hexagonal TiAgAl2 in P-6m2, No. 187
functional: PET-OMAD-S (machine-learned potential)
minimum optical phonon frequency ω_min at the Γ point (imaginary modes negative): 106.6 cm⁻¹
average linear thermal expansion coefficient at room temperature: 23.50 ppm/°C
linear thermal expansivity normal to the c-axis at room temperature: -7.219 ppm/°C
c-axis coefficient of thermal expansion (CTE) at room temperature: 84.93 ppm/°C
average Grüneisen parameter at room temperature: 2.630
Cp at room temperature: 97.32 J/(mol K)

orthorhombic TaNiTe5 in Cmcm, No. 63
functional: r2SCAN+rVV10
energy above the ground-state hull: 0.0 meV/atom
atomization energy per atom: 4.01 eV atom⁻¹
electronic DOS g(EF): 0.27 per eV per atom
bare linear specific-heat coefficient γb: 4.41 mJ/(mol K²)
density ρ: 7.80 g/cm³
formation energy E_f calculated with spin–orbit coupling (SOC): -0.322 eV atom⁻¹

amorphous Ge–Te (44 at.% Ge and 56 at.% Te)
functional: r2SCAN+rVV10
remark: a learned potential made the glass
phonon entropy at room temperature: 5.53 k_B per atom
zero-point energy (ZPE): 20.7 meV/atom

rhombohedral SrAu2Ga in R-3m, No. 166
functional: r2SCAN
energy above the ground-state hull: 87 meV/atom
atomization energy per atom: 3.48 eV atom⁻¹
electronic DOS g(EF): 0.40 per eV per atom
bare linear specific-heat coefficient γb: 3.80 mJ/(mol K²)
density ρ: 9.65 g/cm³
formation energy E_f calculated with spin–orbit coupling (SOC): -0.622 eV atom⁻¹

cubic MgPdPtIn in F-43m, No. 216
functional: r2SCAN
energy above the ground-state hull: 7 meV/atom
atomization energy per atom: 4.21 eV atom⁻¹
electronic DOS g(EF): 0.36 per eV per atom
bare linear specific-heat coefficient γb: 3.36 mJ/(mol K²)
density ρ: 11.02 g/cm³
formation energy E_f calculated with spin–orbit coupling (SOC): -0.715 eV atom⁻¹

tetragonal Sr2CaCu3O6 in P4/mmm, No. 123
functional: r2SCAN
energy above the ground-state hull: 62 meV/atom
atomization energy per atom: 4.77 eV atom⁻¹
electronic DOS g(EF): 0.40 per eV per atom
bare linear specific-heat coefficient γb: 11.3 mJ/(mol K²)
density ρ: 5.11 g/cm³

hexagonal Ba3CrS5 in P63/mcm, No. 193
functional: r2SCAN+rVV10
energy above the ground-state hull: 48 meV/atom
atomization energy per atom: 4.77 eV atom⁻¹
electronic DOS g(EF): 0.06 per eV per atom
bare linear specific-heat coefficient γb: 1.35 mJ/(mol K²)
density ρ: 4.72 g/cm³

Ag2MgGaSe4 in I-4
functional: r2SCAN+rVV10
energy above the ground-state hull: 90 meV/atom
atomization energy per atom: 3.31 eV atom⁻¹
electronic DOS g(EF): 0.83 per eV per atom
bare linear specific-heat coefficient γb: 15.60 mJ/(mol K²)
density ρ: 5.15 g/cm³

monoclinic FeSeS in P21/c, No. 14
functional: r2SCAN
molar heat capacity at constant volume at 50 K: 6.0 J/(mol K)
molar heat capacity at constant volume at 100 K: 27.3 J/(mol K)
molar heat capacity at constant volume at 200 K: 54.9 J/(mol K)
molar heat capacity at constant volume at 298 K: 64.5 J/(mol K)
molar heat capacity at constant volume at 600 K: 72.0 J/(mol K)
molar heat capacity at constant volume at 1000 K: 73.8 J/(mol K)

tetragonal AgNi2VS4 in P-42m, No. 111
functional: r2SCAN
lattice vibrational entropy at 50 K: 37.6 J/(mol K)
lattice vibrational entropy at 100 K: 88.8 J/(mol K)
lattice vibrational entropy at 200 K: 179.2 J/(mol K)
lattice vibrational entropy at 298 K: 245.6 J/(mol K)
lattice vibrational entropy at 600 K: 376.8 J/(mol K)
lattice vibrational entropy at 1000 K: 476.8 J/(mol K)

tetragonal TaNb2N3 in P4/mmm, No. 123
functional: PBEsol+DMFT
Sommerfeld coefficient γ: 11.652 mJ/(mol K²)

cubic ScMgRuPt in F-43m, No. 216
functional: r2SCAN
energy above the ground-state hull: 70 meV/atom
atomization energy per atom: 5.16 eV atom⁻¹
electronic DOS g(EF): 0.48 per eV per atom
bare linear specific-heat coefficient γb: 4.52 mJ/(mol K²)
density ρ: 9.53 g/cm³
formation energy E_f calculated with spin–orbit coupling (SOC): -0.715 eV atom⁻¹